At the r2SCAN+U+V level, LiAgCrF6 in C2/c (element: Cr) shows a mean Hubbard parameter U from r2SCAN linear-response calculations of 5.78 eV and an average metal–ligand intersite Hubbard V from linear response (r2SCAN) of 1.41 eV.